Computed values

According to r2SCAN+rVV10, a (011)-oriented Sb$_2$S$_3$ surface (P2$_1$/m) (S-terminated, with S and S beneath, from the bulk band edges) has a surface ionisation energy of 5.7 eV.
According to DFT (r2SCAN), the (010) surface of LiBa3Ru2O9 (Cmcm) (ending in Ba over half a plane of Li2O2 and 4 O, from the bulk band edges) has a surface ionisation energy of 3.9 eV.
At the r2SCAN+D3(BJ) level, a sheet of Sn4GeS4Se6 (Cm) (1 layer) shows a surface ionisation energy of 6.4 eV.
According to r2SCAN+U, a (101)-oriented distorted infinite-layer CaFeO$_2$ surface (O-terminated, with Fe beneath, from the bulk band edges) has a surface ionisation energy of 4.8 eV.
At the DFT (r2SCAN) level, a (11$\bar{2}$0)-oriented Cs$_3$B$_6$H$_{12}$Se$_4$Br surface (P6$_3$mc) (Cs-terminated, with 2 H and B$_2$H$_2$Se beneath, from the bulk band edges) shows a surface ionisation energy of 5.0 eV.
At the MS1 level, a (110)-oriented CsO surface (Cmce) (d$_{slab}$ = 8.0 Å) shows a surface ionisation energy of 1.8 eV.
At the hybrid DFT (HSE06) level, a (101)-oriented CdSbS$_2$Br surface (C2/m) (S-terminated, with S and Br beneath, from the bulk band edges) shows a surface ionisation energy of 6.7 eV.
At the DFT (PBEsol) level, a (001) film of BiF2Cl (about 14 Å thick (on the ordered crystal's own axes), with Br for the outermost F) shows an ionisation energy of 7.4 eV.